C₁₂H₁₀Cl₂HgN₂O₄ [P1̄, triclinic] / HSE06+D3 / calculated smallest direct gap: 3.739 eV
GaB2P3 [P3m1], at 8 GPa / LAK / calculated smallest direct gap: 1.860 eV
C6H4N2O [P21/c], at 1 GPa / HSE06+D3 / calculated smallest direct gap: 3.521 eV
AlBNP [Pmc21] / hybrid DFT (HSE06) / calculated smallest direct gap: 1.929 eV
potassium sodium niobate [R3m, rhombohedral] / HSE12s / calculated smallest direct gap: 3.906 eV
NaAgF₂ [P6₃/mmc, hexagonal] / LDA (VWN) / calculated smallest direct gap: 1.600 eV
BeCd5S4Te2 [P3m1] / DFT (r2SCAN) / calculated smallest direct gap: 0.223 eV
MgPbSn₂Se₄ [P2/m, monoclinic] / r2SCAN0 / calculated smallest direct gap: 0.290 eV
Au₂ZnSiTe₄ [I4̄, tetragonal] / B3PW91 / calculated smallest direct gap: 0.860 eV
NaIn₂I₃ [Immm, orthorhombic] / hybrid DFT (HSE06) / calculated smallest direct gap: 2.543 eV
CsZnAs [P4/nmm] / N12-SX / calculated smallest direct gap: 0.418 eV
LiSrAs [P63/mmc] / AM05 / calculated smallest direct gap: 1.189 eV
Ag₂CdGeSeTe₃ [Cm, monoclinic] / B3PW91 / calculated smallest direct gap: 0.835 eV
Sn₂Te₅ [C2/m, monoclinic], (100) face, 5.8-Å-thick slab / DFT (LDA) / calculated smallest direct gap: 1.013 eV
iodine monobromide [P2₁/c, monoclinic], 1 GPa / r2SCAN+D3(BJ) (remark: doubtful: it relaxed to a cell whose proportions differ from the given one's by over 8%) / calculated smallest direct gap: 1.866 eV
Pb₂Hf₂ZrO₈ [C2/m, monoclinic] / PBE0 / calculated smallest direct gap: 5.474 eV
CaAgRhH₆ [F4̄3m, cubic], +0.75% uniaxial deformation along [001] / GLLB-SC / calculated smallest direct gap: 5.030 eV
BeCd2ZnS4 [R3m], +2.4% uniaxial strain along [11-20] / DD-RSH-CAM / calculated smallest direct gap: 3.102 eV
RbTaI₆ [R3̄m, rhombohedral] / SCAN / calculated smallest direct gap: 1.524 eV
Ba₃SrAg₄Te₆ [Cm, monoclinic] / hybrid DFT (HSE06) / calculated smallest direct gap: 2.106 eV
ZrTiGeS6 [P3m1] / GW (G₀W₀@HSE06) / calculated smallest direct gap: 1.688 eV
In₂AlP₂As [I4̄m2, tetragonal], (001) plane strained biaxially by +1.6% / MN15-L / calculated smallest direct gap: 1.595 eV
LiCuHfBr6 [R3], +1.5% shear strain between [1-100] and [0001] / DD-PBE0 / calculated smallest direct gap: 4.200 eV
In₂GaAlAs₄ [Cm, monoclinic] / B1WC / calculated smallest direct gap: 0.883 eV
Ba₂CdAsBi [Cmc2₁, orthorhombic], (100) face, 4.7-Å-thick slab / PBEsol+D3(BJ) / calculated smallest direct gap: 0.916 eV
CaMg₂Se₃ [Immm, orthorhombic], using the CaMg₂S₃ cell parameters / hybrid DFT (HSE06) / calculated smallest direct gap: 3.738 eV
Ba₂SrW₂O₉ [R3̄m, rhombohedral] / hybrid DFT (HSE06) / calculated smallest direct gap: 4.147 eV
In₂P₂S₂Te₅Se [P1, triclinic], +1% uniaxial deformation along [010] / hybrid DFT (HSE06) / calculated smallest direct gap: 1.437 eV
titanite-type CaGe₂O₅ [C2/c, monoclinic], 16 GPa / hybrid DFT (HSE06) / calculated smallest direct gap: 5.550 eV / median energy of the optical transitions: 12.91 eV
Na2CN2 [C2/m] / r2SCAN+D3(BJ) / calculated smallest direct gap: 3.946 eV
SbGaPAs [R3m] / EV93 (remark: doubtful: the gap is so narrow that the bands may be crossed or inverted) / calculated smallest direct gap: 0.210 eV
CsK3S2 [P-4m2], on the lattice of CsRb3S2 / hybrid DFT (HSE06) / calculated smallest direct gap: 2.853 eV / hole mass (harmonic mean over directions): 2.575 m_e